Simulation summary

1. CoCa2F7 (space group No. 62): r²SCAN+U field gradient Vzz (Co) 20.4 ×10²¹ V/m², field gradient's asymmetry (Co) 0.01, quadrupole coupling size (Co) 207 MHz, highest NQR line (Co) 44.4 MHz